{"compound": "Ti3Ir2NiPb2Si", "space_group": "Amm2", "method": "r2SCAN meta-GGA", "unit-cell volume (Z = 2) [Å³]": 308.4, "volume per atom [Å³]": 17.14}